Calculated properties

r2SCAN+rVV10 run on Bi(N3)3 (R-3) finished: cell volume (hexagonal axes, Z = 6) = 816.0 Å³
r2SCAN run on Al4GaCuSe8 (P-4) finished: cell volume (14 atoms) = 332.8 Å³, volume per atom = 23.77 Å³
rigid-ion Morse (force field) run on barium titanate (Amm2) (remark: doubtful) finished: cell volume (10 atoms) = 128.2 Å³, volume per atom = 12.82 Å³
r2SCAN+U run on Li3La8Mn2Sb3O24 (P-1) finished: cell volume (40 atoms) = 507.2 Å³
PBEsol run on Al3Co2Mn (Cmmm) (remark: not the ground state) finished: cell volume (Z = 2) = 138.3 Å³
rigid-ion Morse (force field) run on TiZrCa2O6 (Pmm2) (remark: doubtful: it relaxed to a cell whose proportions differ from the given one's by over 8%) finished: cell volume (10 atoms) = 128.7 Å³
PBEsol run on In7Cu2Ag2Au (P2) finished: cell volume = 238.5 Å³, number of formula units Z = 1, volume per atom = 19.88 Å³
PBEsol run on CsBr2 (C2/m) finished: cell volume = 515.8 Å³, number of atoms in the cell = 12, volume per atom = 42.98 Å³
r2SCAN run on monoclinic B2S3 (P21/c) finished: cell volume = 851.6 Å³, number of atoms in the cell = 40, volume per atom = 21.29 Å³
PBEsol run on Pd3Hg (I4/mmm) finished: cell volume (8 atoms) = 125.3 Å³
r2SCAN+rVV10 run on Al2Rb4S5 (Pna2_1) finished: cell volume = 1257 Å³, number of atoms in the cell = 44
r2SCAN run on Tl2HgSnS4 (I-42m) finished: cell volume = 422.1 Å³, number of formula units Z = 2, volume per atom = 26.38 Å³
r2SCAN+D3(BJ) run on uranyl fluoride (R-3m) finished: cell volume (hexagonal axes) = 235.9 Å³, number of formula units Z = 3
MACE-MPA-0 (machine-learned potential) run on K4ZnCd3O6 (P1) finished: cell volume = 257.6 Å³, number of atoms in the cell = 14
r2SCAN0 run on hexagonal titanium diboride finished: cell volume (Z = 1) = 25.08 Å³, volume per atom = 8.360 Å³
r2SCAN run on ScYN2 (P-3m1) finished: cell volume = 156.6 Å³, number of formula units Z = 3
r2SCAN run on aluminum telluride (Cc) finished: cell volume (20 atoms) = 650.6 Å³
PET-OMat-S (machine-learned potential) run on Al2BeTe4 (I-4) finished: cell volume = 413.3 Å³, number of formula units Z = 2
rev-vdW-DF2 run on WHf3Te8 (Imm2) finished: cell volume = 690.4 Å³, number of formula units Z = 2, volume per atom = 28.77 Å³
r2SCAN-L run on PtCr (P4/mmm) (remark: not the ground state) finished: cell volume (2 atoms) = 27.40 Å³
MACE-MPA-0 (machine-learned potential) run on La3MgO (Pm-3m) finished: cell volume (Z = 1) = 132.5 Å³
rev-vdW-DF2 run on Pb2SeCTe5 (P3m1) finished: cell volume = 258.3 Å³, number of formula units Z = 1
r2SCAN+rVV10+SOC run on CrB-type yttrium monosilicide (Cmcm) finished: cell volume = 172.6 Å³, number of formula units Z = 4
r2SCAN+rVV10 run on InZnCsI4 (P2_1/m) finished: cell volume (Z = 2) = 573.9 Å³
r2SCAN run on AgZn14Al (Amm2) finished: cell volume (Z = 2) = 473.3 Å³
vdW-DF-cx run on AgPdCs2F6 (Fm-3m) finished: cell volume (40 atoms) = 674.3 Å³
SevenNet-l3i5+D3(BJ) (machine-learned potential) run on BiSbTe3 (R3m) finished: cell volume (hexagonal axes) = 486.9 Å³, number of formula units Z = 3, volume per atom = 32.46 Å³
EAM (force field) run on Cu4Ag3Pt (Pmm2) finished: cell volume (8 atoms) = 114.7 Å³, volume per atom = 14.34 Å³
LDA run on Ca5Ga4Pb (P4/mmm) finished: cell volume = 234.1 Å³, number of atoms in the cell = 10
PBEsol run on CuAg3In4S8 (Pm) finished: cell volume (Z = 1) = 369.4 Å³
PBE run on delta-tantalum nitride finished: cell volume = 86.38 Å³, number of atoms in the cell = 8, volume per atom = 10.80 Å³
HSE06 run on Zr2BTe (P6_3/mmc) finished: cell volume = 152.6 Å³, number of atoms in the cell = 8